Simulation summary

We ran PBE+D3(BJ) on InSb3Se3Te3 (Pm, no. 6) and found that its unit cell volume is 283.5 Å³ and its number of formula units Z is 1.

We ran rev-vdW-DF2 on intermetallic Ca2GaSn (Amm2, no. 38) and found that its unit cell volume (8 atoms) is 230.2 Å³.

We ran EAM (force field) on intermetallic Ag2Cu3 (P4/mmm, no. 123) and found that its unit cell volume is 139.1 Å³, its number of formula units Z is 2 and its volume per atom is 13.91 Å³.

When Hf4Al2S (P-1) is calculated with PBEsol, the unit cell volume (7 atoms) is 132.4 Å³.

When Cs2SnBr3I3 (R3m, no. 160) is calculated with PBEsol, the unit cell volume (hexagonal axes) is 1071 Å³, the number of atoms in the cell is 27 and the volume per atom is 39.66 Å³.

We ran PBE+SOC on SiGe (I-4m2, no. 119) and found that its unit cell volume is 68.98 Å³ and its number of atoms in the cell is 4.

When intermetallic VNb3Mo3Al (R3, no. 146) is calculated with r2SCAN, the unit cell volume (hexagonal axes) is 388.2 Å³ and the number of formula units Z is 3.

We ran EAM (force field) on Ti4Co2Al5 (P2/m) (remark: doubtful: it relaxed to a cell whose proportions differ from the given one's by over 8%) and found that its unit cell volume is 182.3 Å³ and its number of atoms in the cell is 11.